| Compound | Symmetry | System | Method | Remark | Result |
|---|---|---|---|---|---|
| Ti$_5$Sn$_3$ | P6$_3$/mcm, #193 | 600 K | r²SCAN | - | force from third-order IFCs as % of that from second-order IFCs at classical thermal displacements 20; four-phonon percentage of the total scattering rate of heat-carrying phonons 12; percent of lattice heat conduction due to interband phonon tunneling 10 |
| NaAgF$_6$ | R-3, #148 | - | r²SCAN | - | elastic shear modulus 9.7 GPa; elastic modulus 24.8 GPa; Poisson's ratio (μ) 0.28; mass density 3.67 g/cm³; bulk modulus 18.6 GPa; A$_U$ 4.3 |
| Ti2TeS6 | C2/m | - | r2SCAN+rVV10 | - | mean atomic volume 22 Å³/atom |
| Cs2NaMn(CN)6 | P21/c | - | r²SCAN | - | elastic shear modulus 7.1 GPa; elastic modulus 19.1 GPa; Poisson's ratio (μ) 0.34; mass density 2.59 g/cm³; bulk modulus 19.8 GPa; A$_U$ 1.3 |
| Sr$_2$CaRhO$_6$ | P2$_1$/c, #14 | - | r2SCAN with spin–orbit coupling | - | magneto-crystalline anisotropy energy density K$_{MCA}$ 0.24 MJ/m³; MCA energy 0.21 meV per magnetic atom |
| Mg$_2$Lu$_2$Zr | I4/mmm, #139 | - | PET-OMAD-S (machine-learned potential) | - | lowest Γ-point phonon frequency excluding acoustic modes (imaginary reported as negative) 59.74 cm⁻¹ |
| chalcopyrite CuAlTe$_2$ | - | Pt dopant on an Al site, on 1 of 10 sublattice sites | r2SCAN+rVV10 | doubtful | ΔE$_{sub}$ 1.9 eV |
| InReS$_3$ | I-4m2, #119 | - | r2SCAN+rVV10 | - | mass density 5.93 g/cm³; ΔE vs. competing phases 138 meV atom⁻¹; atomization energy per atom 4.52 eV/atom |